Calculated properties

La2BaSe4 [Cmcm]
functional: r²SCAN + SOC
energy separation of the spin-split valence bands: 0.00 meV
spin-splitting parameter α of the valence band: 0.00 eV Å
conduction band spin-splitting energy: 0.00 meV
spin-splitting coefficient αCB: 0.00 eV Å

Ca3Ga3NbSi2O14 [P321]
functional: r²SCAN + SOC
energy separation of the spin-split valence bands: 11 meV
conduction band spin-splitting energy: 0.00 meV

Rb3NbF8 [P63mc]
functional: r²SCAN + SOC
energy separation of the spin-split valence bands: 0.00 meV
conduction band spin-splitting energy: 0.00 meV

C12H16N2O [P-1]
functional: r²SCAN + SOC
energy separation of the spin-split valence bands: 0.00 meV
spin-splitting parameter α of the valence band: 0.00 eV Å
conduction band spin-splitting energy: 0.00 meV
spin-splitting coefficient αCB: 0.00 eV Å

KNa3Cu2P2 [Pm]
functional: r²SCAN + SOC
energy separation of the spin-split valence bands: 0.00 meV
conduction band spin-splitting energy: 0.00 meV
spin-splitting coefficient αCB: 0.11 eV Å

C2H7ClN4O4S [P-1]
functional: r²SCAN + SOC
energy separation of the spin-split valence bands: 0.00 meV
spin-splitting parameter α of the valence band: 0.00 eV Å
conduction band spin-splitting energy: 0.00 meV
spin-splitting coefficient αCB: 0.00 eV Å

C12H10Br2Te [I41]
functional: r²SCAN + SOC
energy separation of the spin-split valence bands: 0.00 meV
spin-splitting parameter α of the valence band: 0.07 eV Å
conduction band spin-splitting energy: 17 meV
spin-splitting coefficient αCB: 0.10 eV Å

MgCsCl3 [P63/mmc]
functional: r²SCAN + SOC
energy separation of the spin-split valence bands: 0.00 meV
spin-splitting parameter α of the valence band: 0.00 eV Å
conduction band spin-splitting energy: 0.00 meV
spin-splitting coefficient αCB: 0.00 eV Å